* Ba2Pt4ZnGa3 in P-4m2: DFT-r2SCAN interband contribution to ε2 at 3 eV 8.6, interband contribution to ε2 at 5 eV 5.1
* calcium magnesium silicide (CaMgSi) in F-43m: PBEsol+D3 ΔEf -0.38 eV atom⁻¹
* LiGaS2 in I-42d: PET-MAD-S 1.6 (machine-learned potential) G_VRH 23.54 GPa, aggregate Young's modulus Y (VRH) 60.43 GPa, elastic stiffness coefficient c11 66.29 GPa, elastic stiffness coefficient c12 30.52 GPa, elastic stiffness coefficient c13 39.88 GPa, elastic stiffness coefficient c33 66.47 GPa
* film of monoclinic AlGa3N4(010) [wurtzite (11-20)] on rhombohedral LaAlO3(01-12): r2SCAN+rVV10 shortest interfacial contact distance 1.79 Å
* Ca3Au4 in R-3: r2SCAN+rVV10 K0 62 GPa
* RbUTeSe in R3m: r2SCAN+rVV10 magnitude of the spin contribution to the uranium magnetic moment in the presence of SOC 2.57 μB, net spin magnetisation including spin-orbit coupling 2.89 μB per formula unit
* Al5P3Sb2 in R3m, biaxial ε∥ = -1.5%, (10-10) plane: DFT-HSE06 calculated direct band gap 1.062 eV, ΔE vs. the undeformed cell 5.148 meV per atom, mean biaxial stress (tension positive) -2.339 GPa
* Sr2MnTiO6 in Fm-3m: r2SCAN+U and HSE06 static dielectric constant ε0 56.9 [lab value: Sr2MnTiO6 (double perovskite, I4/m): static permittivity = 98 (ceramic, intrinsic, approximate, grain boundary and electrode contributions excluded)]
* RbIn3Cr2O8(OH)6 in R-3m: DFT-r2SCAN phonon free energy Fph(50 K) 124 meV per atom, phonon free energy Fph(100 K) 122 meV per atom, phonon free energy Fph(200 K) 112 meV per atom, phonon free energy Fph(298 K) 96 meV per atom, phonon free energy Fph(600 K) 16 meV per atom, phonon free energy Fph(1000 K) -140 meV per atom
* Nb8Cr in I4/mmm: BEEF-vdW mean density of states in a window of roughly ±0.2 eV centred on EF 1.378 states/eV per atom
* NbIrSe4 in Cm: r2SCAN+rVV10 C44 45.4 GPa, C55 15.5 GPa, C66 25.6 GPa, C15 -0.5 GPa, C25 -9.4 GPa, C35 -37.8 GPa
* amorphous Ge–Te–Se (49 at.% Ge, 32 at.% Te and 19 at.% Se): r2SCAN+rVV10 (remark: a learned potential made the glass) density ρ 5.27 g cm⁻³